* BaPtAgIn [#160]: r2SCAN meta-GGA unit cell volume (hexagonal axes) 325.2 Å³, number of formula units Z 3
* Ca4Co [Pm-3m]: HSE06 hybrid DFT unit cell volume (Z = 1) 170.1 Å³
* Fr2CeI4Br2 [#12]: r2SCAN+rVV10 unit cell volume 783.0 Å³, number of atoms in the cell 18
* PdSn2 [#58]: HSE06 hybrid DFT unit cell volume 134.9 Å³, number of atoms in the cell 6, volume per atom 22.48 Å³
* Mg3HfSn4I18 [#143]: HSE06 hybrid DFT unit cell volume (26 atoms) 1130 Å³, volume per atom 43.48 Å³
* AuAgSb [#216]: DFT (PBEsol) unit cell volume (Z = 4) 265.1 Å³, volume per atom 22.09 Å³
* BaMg2As2 [#12]: DFT-LDA unit cell volume (10 atoms) 256.7 Å³
* Sc3RhAl2 [#123]: r2SCAN meta-GGA unit cell volume (Z = 1) 110.0 Å³
* NiGe2 (nickel digermanide) [#58]: r2SCAN meta-GGA unit cell volume 91.97 Å³, number of atoms in the cell 6, volume per atom 15.33 Å³
* CoPtPdNi [#10]: EAM (force field) unit cell volume 51.68 Å³, number of atoms in the cell 4
* CsTl2LaO5 [P4/mmm]: r2SCAN meta-GGA unit cell volume (Z = 1) 156.2 Å³
* orthorhombic CsAgCl2: r2SCAN meta-GGA unit cell volume (Z = 4) 479.9 Å³